{"compound": "amorphous Se-Sb (21 at.% Sb, balance Se)", "method": "r2SCAN+rVV10", "remark": "a learned potential made the glass", "average CN": 2.27, "ΔEf [eV per atom]": -0.0344}